Calculated properties

## monoclinic Ag$_{2}$HgSnSTe$_{3}$ [Cm], +0.8% biaxial strain in the (010) plane
r²SCAN results
unit-cell edge length a: 8.891 angstrom
b-axis length: 8.937 angstrom
unit cell dimension c: 7.739 angstrom
mass per unit volume: 6.235 g/cm³
average nearest-neighbor distance: 2.640 angstrom
distance from sulfur to the closest atom in its first coordination shell: 2.446 angstrom